At the the study of a defect in HSE06 (with r2SCAN's lattice and size correction) level, an O monovacancy (v_O) in tetragonal VLaO4 shows an EC − ED (HSE06) of 0.99 eV. At the the study of a defect in HSE06 (with r2SCAN+rVV10's lattice and size correction) level, Ge on the As site (GeAs) in As2Te2S in R-3m shows an EC − ED (HSE06) of 0.57 eV, a defect acceptor charge transition level (CTL) relative to EV from the HSE06 hybrid functional of 0.43 eV and a depth of the deepest CTL from the closest band edge (HSE06 hybrid functional) of 0.43 eV.